monoclinic K<sub>2</sub>Ba<sub>2</sub>GaGe<sub>2</sub> (C2/m) was studied in r2SCAN, where its total DOS at the Fermi energy equals 0.724 per eV per atom.
tetragonal Mg<sub>2</sub>HfV (P4/nmm) was studied in r2SCAN, where its total DOS at the Fermi energy equals 0.66 per eV per atom.